Calculated properties

- SnHfMg2 (space group P4/mmm): DFT-r2SCAN G 51.6 GPa, Young's modulus 126 GPa, Poisson's coefficient ν 0.22, mass per unit volume 6.87 g/cc, modulus of hydrostatic compression 76.0 GPa, universal anisotropy index A^U 0.13
- NdCsO2 (space group R-3m): vdW-DF2 magnetization M 0.8 μ_B/atom